Computed values

Formula & Space group & System & Method & Remark & Result \\
\hline
Ti$_{3}$Rh$_{2}$Al & Fd$\bar{3}$m, No. 227 & - & r²SCAN & - & density 6.68 g/cm³; cohesive energy 5.48 eV/atom; states at Fermi level 0.709 per eV per atom \\
brannerite-type zinc metavanadate & - & O vacancy defect (Va$_{O}$), site 4i at 0.31 0 0.43, in the growth that favours it most & r2SCAN with HSE06 band edges & further charges may be stable & formation energy with Fermi level in mid gap 0.22 eV \\